TM predicts that MgHfO3 (space group R-3) has a unit-cell volume (hexagonal axes) of 341.1 Å³ and a number of atoms in the cell of 30. MACE-MPA-0 (machine-learned potential) gives S2TlY (space group #166) a unit-cell volume (hexagonal axes) of 319.7 Å³ and a number of atoms in the cell of 12. DFT-LDA predicts that AgCdIn (space group #69) has a unit-cell volume (Z = 8) of 486.8 Å³. MACE-MPA-0 (machine-learned potential) predicts that caesium silver indium chloride double perovskite has a unit-cell volume of 1224 Å³ and a number of formula units Z of 4.